Simulation summary

Task: estimate the r2SCAN result for Zr4Mn2In5 (P2/m, #10).
Answer: spin-wave bandwidth 422 meV

Task: estimate the r2SCAN result for Y2ScGe2 (P4/mbm).
Answer: spin-wave bandwidth 69 meV